double perovskite K2NaAlH6, temp. 300 K
functional: DFT-r2SCAN
median phonon mean free path for heat conduction: 23 nm
median v_g of heat-carrying phonons: 3.3 km s⁻¹
median τ of heat-carrying phonons: 8.1 ps